- L12 Cu3Ag (Pm-3m): r2SCAN plasma frequency 8.5 eV, root-mean-square Fermi velocity 1.14 ×10⁶ m/s, logarithmic average phonon frequency ω_log 15 meV, λ-weighted rms phonon frequency √⟨ω²⟩ 17 meV, product λ⟨ω²⟩ of electron-phonon coupling strength and mean-square phonon energy 46 meV², phonon energy at 50% of the integrated e-ph coupling strength λ 15 meV
- monoclinic ZnRhF₅ (C2/c, #15): r2SCAN c-axis hole effective mass 1.9 m0, hole effective mass perpendicular to the bc plane 20 m0, effective mass of holes in the b direction 23 m0
- YSc2Ge (P4/mmm): r2SCAN (remark: the magnetic order is undecided) maximum local moment m_max 0.26 μ_B, spontaneous magnetization 0.11 T, magnitude of the spin polarisation P at the Fermi energy 27 %, energy gain of the FM state over the most stable alternative spin configuration 0.0 meV per magnetic atom
- ScSi2 (Cmcm), (021) surface: r2SCAN surface energy σ 1.20 J/m^2
- CaSbF5 (Cc): r²SCAN shifted to the HSE06 gap n_∞ 1.55, ε_∞ 2.42, n at 589 nm 1.57, long-wavelength refractive-index anisotropy 0.058, birefringence at a wavelength of 589 nm 0.063, ν_d 43
- film of monoclinic ScAl₃N₄ (010) [wurtzite (11-20)] on trigonal GeO₂ (101̄0): r²SCAN+rVV10 shortest film–substrate distance 1.81 Å, interface dipole (ID) -2.22 eV
- rhombohedral Ba₃C₆NF₂ (R3m, #160): r2SCAN volume 16.3 Å3/atom
- K2Na3B3 (Pmmm): r2SCAN theoretical density 1.18 g/cm³, E_compound − E_competing phases 61 meV/atom, cohesive energy (E_coh) 2.93 eV/atom, density of states at the Fermi level 0.33 per eV per atom
- orthorhombic Rb₂AgBrCl₃ (Amm2, #38): r²SCAN+rVV10 largest sphere-integrated spin magnetic moment 0.33 μ_B
- tetragonal CuAg₂VTe₄ (P4̄2m, #111): PET-OMAD-S (machine-learned potential) shear modulus (VRH average) 10.72 GPa, Young's modulus E in the Hill approximation 27.32 GPa, ω_max(Γ) of the simulation cell 270.1 cm⁻¹, ν_VRH 0.274, speed of sound (longitudinal, polycrystalline) 2.396 km s⁻¹, aggregate shear-wave velocity V_S 1.336 km s⁻¹
- C18H12F4MnN2O6 (P-1): r²SCAN+rVV10 shear modulus of elasticity 9.9 GPa, Young's modulus E 26.3 GPa, Poisson's ratio (μ) 0.33, theoretical density 1.93 g/cm³, bulk modulus under hydrostatic loading 18.5 GPa, universal anisotropy index A^U 9.1
- KFe2S3 (Cmcm): r²SCAN shifted to the HSE06 gap calculated excess of the optical onset over the energy gap 0.11 eV, energy at which direct absorption first reaches 10 per micrometre 2.56 eV, α at 589 nm (direct transitions only) 0.00 per μm, ideal PCE at 0.5 μm absorber thickness (direct transitions only) 12.1 %